Calculations on BiNiSe (P213, #198) with r2SCAN yield a zero point swelling of 0.40 % of volume, a volume at 300 K of 20.29 Å³/atom, a density at 300 K of 9.46 g/cm³, a static bulk modulus of 89 GPa, a bulk modulus at 0 K of 88 GPa and a bulk modulus at 300 K of 85 GPa.